Simulation summary

compound  space group  case  functional  remark  result
SrZnF₄(001) (I4₁/a)/CaWO₄(001) (I4₁/a) junction  -  -  r²SCAN+rVV10  -  work of separation 1.42 J/m²; shortest distance across 2.33 Å; interface dipole -0.548 eV
Hf₃MoC₃N  No. 38  -  PET-MAD-S 1.6 (machine-learned potential)  -  volume 11.7 Å³ per atom
SrCa₃Te₄  No. 65  -  r²SCAN+rVV10  -  rms displacement at 298 K (Te, a) 0.101 Å; rms displacement at 298 K (Te, b) 0.102 Å; rms displacement at 298 K (Te, c) 0.101 Å
Ag₂HgSn₂Br₆  No. 2  -  r²SCAN+rVV10  -  electrons per atom (filled shells, Sn 5p) 1.6; electrons per atom (filled shells, Br 4p) 5.4; band centre from the valence band top (filled shells, Br 4p) -2.60 eV
Hf₃Ti₃GaSb₂  No. 189  -  r2SCAN  -  reflectance (450 nm) 40 %; reflectance (550 nm) 47 %; reflectance (633 nm) 53 %; reflectance (650 nm) 54 %
In₂WO₆  No. 19  -  r2SCAN  -  gap slope with pressure 16.8 meV/GPa; calculated gap slope with log volume -2.76 eV; calculated least direct gap slope with log volume -2.86 eV; hydrostatic bulk modulus 164 GPa
WFe4Ru  F-43m  -  r2SCAN  -  net magnetic moment 1.66 μB per atom
TlHg₂MoF₆  No. 71  -  r²SCAN+U  -  formation energy -1.98 eV per atom
V0.5Ga1.5O3  R-3c  random alloy  r²SCAN+U  -  mean sizes of spin moments in atomic spheres (V) 1.51 μB
CrMnCoSi  No. 216  -  PBEsol  doubtful; without LO-TO splitting  highest zone-center phonon frequency 370 cm⁻¹
YSc₃In₂N₆  No. 164  substitutional tin on the indium site, 1 of 8 replaced  r²SCAN+SOC  doubtful: it includes the strain energy of another functional's geometry  substitution energy 0.85 eV
Y₃Ag₃Au₂  No. 189  -  r2SCAN  -  formation energy -0.57 eV per atom
V₂Fe₂Co₂GeSi  No. 115  -  r2SCAN  -  plasma frequency 1.72 eV; rms Fermi velocity 2.09 ×10⁵ m/s; resistivity times mean free path 35.6 ×10⁻¹⁶ Ω m²; lowest plasma frequency 1.71 eV; highest plasma frequency 1.72 eV; resistivity times mean free path along best axis 35.1 ×10⁻¹⁶ Ω m²
HfZrO4  Pc  Si on Hf's site next to Sr on Hf's site, an ordered alloy  HSE06  the host may rearrange around Si_Hf–Sr_Hf(0)  net spin moment (charge 0) 0 μB
ZnInGaO4  R3m  interstitial Mg, in the growth that favours it most  r²SCAN with HSE06 band edges  further charges may be stable  formation energy with Fermi level in mid gap -0.07 eV
YMgInTe₃  No. 63  -  r²SCAN+rVV10  -  energy above hull 65 meV/atom; cohesive energy 3.77 eV/atom; density 5.24 g/cm³; formation energy with spin-orbit coupling -1.043 eV/atom
Y₅TeSe₅  No. 12  -  r²SCAN+rVV10  -  band centre from the Fermi level (filled shells, Se 4p) -4.39 eV
KTlCdSnSe4  I222  -  HSE06  -  calculated band gap 2.74 eV
Hf₂FePt  No. 123  -  r2SCAN  -  mean Bader basin volume (Hf) 13.8 Å³; mean Bader basin volume (Fe) 17.4 Å³; mean Bader basin volume (Pt) 23.2 Å³
Y₅Ru₂Te₂  No. 64  -  r²SCAN+rVV10  -  states at the Fermi level per eV per atom of its element (Y 4d) 0.43; states at the Fermi level per eV per atom of its element (Ru 4d) 0.40; states at the Fermi level per eV per atom of its element (Te 5s) 0.008; states at the Fermi level per eV per atom of its element (Te 5p) 0.063
SrGa₂As₂  No. 10  (001) facet, Ga termination above As, from the bulk band edges  r2SCAN  -  surface ionization energy 3.83 eV
Sr(ScₓTb₁₋ₓ)₂S₄ (x = 0.75)  No. 62  disordered solid solution  r2SCAN  -  mixing energy 8.6 meV/atom; interaction parameter 0.161 eV per shared site; density 3.83 g/cm³; volume above Vegard's law 0.1 %
BaSb(PO4)2  P-3  -  r2SCAN  -  electron density of states mass 2.4 m_e; effective density of conduction states at 300 K 9.3e+19 per cm³; distance to the next conduction band of its spin 4.08 eV; hole mass 37 m_e; hole density of states mass 25 m_e; effective density of valence states at 300 K 3.2e+21 per cm³
CoBO3  R-3c  Al on B's site  r²SCAN with HSE06 band edges  -  zero phonon line (electron capture at charge +1) 1.91 eV; relaxation energy (electron capture at charge +1) 0.09 eV; emission peak if radiative (electron capture at charge +1) 1.83 eV; emission width at 300 K (electron capture at charge +1) 0.16 eV
Y2Ge5  Pmmn  (100) surface, 5.8 Å film  r²SCAN+rVV10  -  calculated band gap 0.00 eV
C6H6IKO4S  P21/c  -  r²SCAN + spin-orbit coupling  -  valence spin splitting 0.00 meV; valence spin splitting coefficient α 0.00 eV Å; conduction spin splitting 0.00 meV; conduction spin splitting coefficient α 0.00 eV Å
Ag₂P₃  No. 12  substitutional selenium on the phosphorus site, 8j, frac. coords. 0.17 0.38 0.68  r²SCAN with HSE06 band edges  -  transition level above valence band (+1/0) 0.81 eV; transition level below conduction band (+1/0) 0.21 eV; transition level above valence band (0/-1) 0.98 eV; transition level below conduction band (0/-1) 0.04 eV
Ba₂YFeO₆  No. 225  -  r²SCAN+U  -  field gradient Vzz (Ba) 0.059 ×10²¹ V/m²; field gradient's asymmetry (Ba) 0.00; quadrupole coupling size (Ba) 0.339 MHz; highest NQR line (Ba) 0.169 MHz; field gradient Vzz (Y) -0.012 ×10²¹ V/m²; field gradient's asymmetry (Y) 0.00
KP4N7  Pmn21  -  r2SCAN  -  mean electron effective mass 1.10 electron masses
La₂Cu₂O₅  No. 12  -  r2SCAN  -  distance to the next valence band of its spin 0.01 eV
Ba₂CrTaS₆  No. 225  -  r2SCAN  -  electrons per atom (filled shells, Ba 5p) 6.0; band centre from the valence band top (filled shells, Ba 5p) -12.58 eV; electrons per atom (filled shells, Cr 3d) 4.7; band centre from the valence band top (filled shells, Cr 3d) -2.85 eV; electrons per atom (filled shells, Ta 5d) 3.6; electrons per atom (filled shells, S 3p) 4.9
Ga4GeS4  Pa-3  -  HSE06  -  formation energy -0.66 eV per atom